Simulation summary

Formula & Space group & System & experiment & Theory & Remark & Result \\
\hline
Ca2Tl2N & P-3m1 & - & - & r2SCAN & - & volume 23.6 Å³/atom \\
hollandite-type MnO$_2$ & - & transition: Néel & Néel temperature 24.5 K (α, bulk) & HSE06 fit to orders, Monte Carlo & from a model that lacks a coupling along its rows & Néel temperature by the fit to orders in HSE06 67 K \\
InScBi & P4/nmm, No. 129 & - & - & SCAN & doubtful: it includes the strain energy of another functional's geometry & energy of formation -0.45 eV/atom \\
Hg$_3$GeS$_2$F$_6$ & P$\bar{3}$m1, No. 164 & - & - & r2SCAN+rVV10 & - & mean electron mass 0.64 m_e \\
NaPH$_2$Se$_2$ & C2/m, No. 12 & - & - & r2SCAN+rVV10 & - & nearest neighbours (P–H) 1.42 Å; nearest neighbours (P–Se) 2.15 Å; nearest neighbours (Na–H) 2.93 Å \\
Li2ZnSiTe4 & I-42m & - & - & an optimally tuned hybrid (PBE-based) & - & tuned share of exact exchange at short range 36.8 %; spread of the Wannier function that it's tuned on 2.86 Å² \\
LaCuSi$_2$ & Cmcm, No. 63 & - & - & r2SCAN & - & absorption of a small sphere in water (400 to 700 nm) 15 μm²/μm³; absorption of a small sphere in water (700 to 1350 nm) 4.7 μm²/μm³ \\
Mg30NbVO32 & P4/mmm & - & - & r2SCAN+U & - & energy above hull 50 meV/atom; density 3.80 g/cm³ \\
Pt$_3$Bi$_4$ & C2/m, No. 12 & - & - & r2SCAN+rVV10 & - & electrons per atom (filled shells, Pt 5d) 9.1; band centre from the Fermi level (filled shells, Pt 5d) -3.49 eV; electrons per atom (filled shells, Bi 6s) 1.9; band centre from the Fermi level (filled shells, Bi 6s) -11.13 eV; electrons per atom (filled shells, Bi 6p) 3.1; band centre from the Fermi level (filled shells, Bi 6p) -3.48 eV \\
ordered Si$_{0.1}$Ge$_{0.9}$ & I$\bar{4}$m2, No. 119 & - & - & LDA & - & volume 21.6 Å³/atom \\
ZnTaO$_3$F & P$\bar{1}$, No. 2 & - & - & HSE06 & - & calculated least direct gap 6.18 eV; calculated band gap with spin-orbit coupling 6.00 eV; calculated least direct gap with spin-orbit coupling 6.16 eV \\
ZrNi$_2$Zn & P6$_3$/mmc, No. 194 & - & - & r2SCAN & - & absorption of a small sphere in water (400 to 700 nm) 17 μm²/μm³; absorption of a small sphere in water (700 to 1350 nm) 5.7 μm²/μm³ \\
Sc$_2$IrAl$_3$ & P6$_3$/mmc, No. 194 & - & - & r2SCAN & - & mean spins with what they induce (Sc) 0.13 μB \\
Sc$_3$CuAl$_3$Si$_2$ & P$\bar{6}$2m, No. 189 & - & - & r2SCAN & - & field gradient Vzz (Si) -2.55 ×10²¹ V/m²; field gradient's asymmetry (Si) 0.00 \\
C$_8$H$_{24}$Cl$_4$N$_2$Pb & Cmc2$_1$, No. 36 & - & - & r2SCAN+rVV10 & - & energy of formation -0.42 eV/atom \\
MnAu$_2$Cl$_8$ & C2/c, No. 15 & - & - & r2SCAN+U+rVV10 & - & energy of formation -0.74 eV/atom \\
NbNi & P4/mmm & (110) surface, 5.7 Å film & - & PBEsol & - & work function 4.16 eV \\
AgSbTe$_3$ & P6$_3$/mmc, No. 194 & - & - & r2SCAN+rVV10 & - & net moment 0.00 μB/atom \\
Ag$_2$AsPSe$_4$ & P1, No. 1 & - & - & r2SCAN+rVV10 & - & electron mass (at 9° from a) 0.40 m_e; electron mass (at 19° from [011]) 0.47 m_e; electron mass (at 17° from [01−1]) 1.2 m_e \\
Cs$_2$PdSe$_8$ & I4$_1$/acd, No. 142 & - & - & r2SCAN+rVV10 & - & energy above hull 0.0 meV/atom; cohesive energy 3.09 eV/atom; density 4.62 g/cm³ \\
Ta$_4$Mn$_5$Al & P4/mmm, No. 123 & - & - & r2SCAN & - & interband ε2 (3 eV) 23; interband ε2 (5 eV) 14 \\
C$_{18}$H$_{11}$F & P2$_1$, No. 4 & - & - & r2SCAN+rVV10 & - & energy above hull 279 meV/atom; cohesive energy 5.45 eV/atom; density 1.35 g/cm³ \\
GdNiBC & P4/nmm & - & - & r2SCAN & - & plasma frequency 3.28 eV; rms Fermi velocity 5.16 ×10⁵ m/s; resistivity times mean free path 26.4 ×10⁻¹⁶ Ω m²; lowest plasma frequency 2.95 eV; highest plasma frequency 3.43 eV; resistivity times mean free path along best axis 24.5 ×10⁻¹⁶ Ω m² \\
Nb$_2$PdPt$_6$ & C2/m, No. 12 & - & - & r2SCAN & - & volume 15.6 Å³/atom \\
tetragonal BaO$_2$ & - & - & - & r2SCAN's bands fitted to HSE06's (with spin-orbit coupling) & - & band gap of the bands used, in HSE06 with spin-orbit coupling 3.80 eV \\
Zn2InSbN4 & I-4 & - & - & r2SCAN & - & density 6.51 g/cm³; energy above competing phases 64 meV/atom; cohesive energy 3.40 eV/atom \\
Mo2PtC & P-3m1 & - & - & r2SCAN & - & plasma frequency 6.04 eV; rms Fermi velocity 5.03 ×10⁵ m/s; resistivity times mean free path 7.30 ×10⁻¹⁶ Ω m²; lowest plasma frequency 4.40 eV; highest plasma frequency 6.71 eV; resistivity times mean free path along best axis 6.13 ×10⁻¹⁶ Ω m² \\
Ba2S3 & I41md & - & - & r2SCAN & - & volume 29.2 Å³/atom \\
Sr2LaAu6 & P6/mmm & - & - & r2SCAN & - & permittivity at 633 nm (ε1) -2.1; permittivity at 633 nm (ε2) 11 \\
CdSnAsP & I2$_1$2$_1$2$_1$, No. 24 & Cd-site Pm (Pm$_{\mathrm{Cd}}$), in the growth regime where the defect forms most readily & - & r2SCAN+rVV10 with HSE06 band edges & - & formation energy with Fermi level at valence band top (charge +1) 1.20 eV; formation energy with Fermi level at valence band top (charge 0) 1.94 eV \\
glassy 48.4Al$_2$O$_3$·41.3SiO$_2$·10.3Ta$_2$O$_5$ & - & - & - & r2SCAN+rVV10 & a learned potential made the glass & density 3.80 g/cm³ \\
ordered Sr$_{1.5}$Ca$_{1.5}$Au$_2$ & Amm2, No. 38 & - & - & r2SCAN & - & absorption of a small sphere in water (400 to 700 nm) 52 μm²/μm³; absorption of a small sphere in water (700 to 1350 nm) 5.3 μm²/μm³ \\